Simulation summary

## ordered Sr0.5Ca0.5O2 (space group C2)
DFT-PBEsol results
lowest q = 0 optical phonon frequency ν_opt (minus sign if imaginary): 130.7 cm^-1
mean electronic dielectric constant ε_∞: 3.439
direction-averaged lattice contribution to the thermal conductivity at 300 K: 5.125 W/m-K
average κ_L at 300 K (isotopically pure): 5.143 W/m-K
directionally averaged long-wavelength refractive index: 1.854

## Ba2Rh (space group Fm-3m), on the lattice of Sr2Rh
DFT-PBEsol results
lowest q = 0 optical phonon frequency ν_opt (minus sign if imaginary): 86.95 cm^-1

## ordered Cd0.5Zn0.5SnAs2 (space group I-4)
DFT-r2SCAN results
lowest q = 0 optical phonon frequency ν_opt (minus sign if imaginary): 53.88 cm^-1

## Sn2PtS3Se3 (space group P3m1), ε = +2.4% along [0001], all other strain components zero
r2SCAN+D3(BJ) results
lowest q = 0 optical phonon frequency ν_opt (minus sign if imaginary): 17.23 cm^-1

## SrPd3B (space group Imma)
DFT-HSE06 results
lowest q = 0 optical phonon frequency ν_opt (minus sign if imaginary): 48.82 cm^-1

## CdAc2O4 (space group I4/mmm)
MACE-MPA-0 (machine-learned potential) results
lowest q = 0 optical phonon frequency ν_opt (minus sign if imaginary): -135.6 cm^-1

## YRu2P2 (space group I4/mmm), shear strain of +2.25% between the [100] and [001] directions
DFT-r2SCAN results
lowest q = 0 optical phonon frequency ν_opt (minus sign if imaginary): 97.72 cm^-1

## SrMg2Ti2O7 (space group Imm2), pressure: 8 GPa
DFT-PBEsol results
lowest q = 0 optical phonon frequency ν_opt (minus sign if imaginary): -105.7 cm^-1
mean electronic dielectric constant ε_∞: 5.226
directionally averaged long-wavelength refractive index: 2.286

## fluorite-type LuH2 (space group Fm-3m), shear strain of +3% between the [001] and [110] directions
DFT-HSE06 results
lowest q = 0 optical phonon frequency ν_opt (minus sign if imaginary): 946.9 cm^-1

## ordered Cs0.5Rb0.5Se (space group Pmc21)
DFT-r2SCAN results
lowest q = 0 optical phonon frequency ν_opt (minus sign if imaginary): 31.46 cm^-1
mean electronic dielectric constant ε_∞: 4.003
directionally averaged long-wavelength refractive index: 2.001

## kesterite-type Cu2ZnGeTe4, biaxially strained by +1% in the (110) plane, cell otherwise fixed
PET-OMat-S (machine-learned potential) results
lowest q = 0 optical phonon frequency ν_opt (minus sign if imaginary): 53.71 cm^-1

## Ru4AgGa5 (space group P4/mmm)
PET-MAD-S 1.6 (machine-learned potential) results
lowest q = 0 optical phonon frequency ν_opt (minus sign if imaginary): 49.97 cm^-1

## Sr2Au2SSeF2 (space group P4mm)
SevenNet-l3i5 (machine-learned potential) results
lowest q = 0 optical phonon frequency ν_opt (minus sign if imaginary): -94.57 cm^-1

## Rb2PdF5 (space group P4/mmm)
PET-MAD-S 1.6 (machine-learned potential) results
lowest q = 0 optical phonon frequency ν_opt (minus sign if imaginary): 59.59 cm^-1

## CaSnO3 (space group R-3), -3% uniaxial strain along [11-20], other dimensions held
DFT-PBEsol results
lowest q = 0 optical phonon frequency ν_opt (minus sign if imaginary): 153.4 cm^-1

## HfPdAgAl (space group F-43m), pressure: 10 GPa
DFT (LDA) results
lowest q = 0 optical phonon frequency ν_opt (minus sign if imaginary): 119.5 cm^-1

## scheelite-type HfSiO4 (space group I41/a)
r2SCAN+D3(BJ) results
lowest q = 0 optical phonon frequency ν_opt (minus sign if imaginary): 152.9 cm^-1
mean electronic dielectric constant ε_∞: 4.021
directionally averaged long-wavelength refractive index: 2.005
Δn (n_e − n_o): -0.012
measured: HfSiO4 (phase not stated): electronic permittivity = 3.8

## Ir3Ga2Al (space group P4/mmm), biaxially strained by +1.5% in the (001) plane, cell otherwise fixed
DFT-HSE06 results
lowest q = 0 optical phonon frequency ν_opt (minus sign if imaginary): 67.66 cm^-1

## LaSb2O4I (space group P4/mmm)
DFT-PBEsol results
lowest q = 0 optical phonon frequency ν_opt (minus sign if imaginary): 42.69 cm^-1

## ordered Cd0.5Zn0.5S (space group Pmn21)
SevenNet-l3i5 (machine-learned potential) results
lowest q = 0 optical phonon frequency ν_opt (minus sign if imaginary): 47.89 cm^-1

## Si2CGe (space group P-4m2), uniaxially strained by -1.5% along [100]
DFT-r2SCAN results
lowest q = 0 optical phonon frequency ν_opt (minus sign if imaginary): 92.50 cm^-1

## AlB2-type VB2, shear strain of +3% between the [0001] and [1-100] directions
PET-MAD-S 1.6 (machine-learned potential) results
lowest q = 0 optical phonon frequency ν_opt (minus sign if imaginary): 433.2 cm^-1

## ordered Sn0.125Ge0.75Si0.125 (space group P3m1), pressure: 0.5 GPa
GFN1-xTB (tight binding) results
lowest q = 0 optical phonon frequency ν_opt (minus sign if imaginary): 30.80 cm^-1

## Ag6ZnGa (space group P4/mmm)
PET-MAD-S 1.6 (machine-learned potential) results
lowest q = 0 optical phonon frequency ν_opt (minus sign if imaginary): 68.52 cm^-1

## La9Ga4 (space group I4/m)
DFT-PBEsol results
lowest q = 0 optical phonon frequency ν_opt (minus sign if imaginary): 33.44 cm^-1

## Ba2Au2SnAs (space group P-6m2)
DFT-PBEsol results
lowest q = 0 optical phonon frequency ν_opt (minus sign if imaginary): 41.52 cm^-1
ρ_ab (phonon-limited, 300 K): 83.05 μΩ·cm
phonon-induced electrical resistivity in the c direction at 300 K: 1303 μΩ·cm
electron-phonon coupling parameter: 0.705
electron mean free path at 300 K: 3.333 nm

## SrAg2PbCl6 (space group R-3), uniaxially strained by +1.5% along [1-100]
DFT-PBEsol results
lowest q = 0 optical phonon frequency ν_opt (minus sign if imaginary): 34.36 cm^-1

## ordered KAl0.5In0.5O2 (space group P2/m)
SevenNet-0 (machine-learned potential) results
lowest q = 0 optical phonon frequency ν_opt (minus sign if imaginary): 100.2 cm^-1

## SrScCuTe3 (space group P21/m)
DFT-r2SCAN results
lowest q = 0 optical phonon frequency ν_opt (minus sign if imaginary): 38.41 cm^-1
direction-averaged lattice contribution to the thermal conductivity at 300 K: 1.442 W/m-K
average κ_L at 300 K (isotopically pure): 1.449 W/m-K

## ordered AuCd0.5Zn0.5 (space group P4/mmm)
DFT-PBEsol results
lowest q = 0 optical phonon frequency ν_opt (minus sign if imaginary): 59.97 cm^-1

## CdAl2S4 (space group R-3m), lattice fixed to that of MgAl2S4
r2SCAN+D3(BJ) results
lowest q = 0 optical phonon frequency ν_opt (minus sign if imaginary): 53.50 cm^-1

## Cd4HgSe5 (space group R3m), at 2 GPa
MACE-MPA-0+D3(BJ) (machine-learned potential) results
lowest q = 0 optical phonon frequency ν_opt (minus sign if imaginary): 12.70 cm^-1